r²SCAN + SOC predicts that p-type carriers in ScSbSe$_3$ in R3m, rhombohedral (remark: The undoped crystal's own electrons and holes change the coefficient by 10 μV/K or more up to 10¹⁸ per cm³ at 900 K, and the second set's often at heavier doping and lower temperature too. Those values hang on the gap, and on giving electrons and holes the same relaxation time. r2SCAN usually makes a gap too narrow. HSE06 gives these bands a gap of 0.98 eV) has a highest power factor over relaxation time (300 K) of 5.0 ×10¹⁰ W/(m K² s), a highest power factor over relaxation time (600 K) of 14 ×10¹⁰ W/(m K² s) and a highest power factor over relaxation time (900 K) of 24 ×10¹⁰ W/(m K² s).
r2SCAN meta-GGA gives SrMgNiH4 in P213 (remark: signs depend on the cell's orientation) an ions' part of the Pockels coefficient (r41) of -1.41 pm/V.
r2SCAN meta-GGA predicts that the Ag$_2$PdSnF$_8$(110) surface in P$\bar{1}$, triclinic (top layer F, then F and F, from the bulk band edges) has a surface electron affinity of 5.47 eV.
r²SCAN+rVV10 predicts that Ba$_2$HOBr in P3m1, trigonal (at 300 K) has a cubic forces at classical thermal displacements percent of harmonic of 21, a four phonon percent of heat carrying phonons scattering of 11 and a tunnelling percent of conductivity of 2.
r2SCAN meta-GGA gives Y$_5$Mg$_4$Zr in P4/mmm, tetragonal an electrons per atom (filled shells, Y 4d) of 2.4, a band centre from the Fermi level (filled shells, Y 4d) of -1.07 eV, an electrons per atom (filled shells, Zr 4d) of 3.1 and a band centre from the Fermi level (filled shells, Zr 4d) of -0.93 eV.
r2SCAN meta-GGA predicts that HfRhIrIn in F$\bar{4}$3m, cubic has a states at the Fermi level per eV per atom of its element (Hf 5d) of 0.42, a states at the Fermi level per eV per atom of its element (Rh 4d) of 1.14, a states at the Fermi level per eV per atom of its element (Ir 5d) of 0.70, a states at the Fermi level per eV per atom of its element (In 5s) of 0.037 and a states at the Fermi level per eV per atom of its element (In 5p) of 0.30.
r2SCAN meta-GGA predicts that Ca$_3$Pt$_3$Ga$_8$ in C2/m, monoclinic has an interband ε2 (0.5 eV) of 70, an interband ε2 (0.75 eV) of 56, an interband ε2 (1 eV) of 44, an interband ε2 (1.25 eV) of 40, an interband ε2 (1.5 eV) of 31 and an interband ε2 (2 eV) of 23.
r²SCAN + SOC gives Ba2PCl in R-3m a valence spin splitting of 0.00 meV, a valence spin splitting coefficient α of 0.00 eV Å, a conduction spin splitting of 0.00 meV and a conduction spin splitting coefficient α of 0.00 eV Å.